Computed values

Tl3CaCd2F9 (P-3m1) by r2SCAN shifted to the HSE06 gap -> onset of direct absorption at 1 per μm 5.50 eV, theoretical onset above band gap 0.04 eV, onset of direct absorption at 10 per μm 5.63 eV, direct absorption at 589 nm 0.00 per μm, efficiency of an ideal solar cell 0.5 μm thick by direct absorption 0.0 %
LaZn2Ge2 (No. 139) by r2SCAN -> width of hyperbolic range 0.50 eV, mean interband ε2 from 800 to 2500 nm 27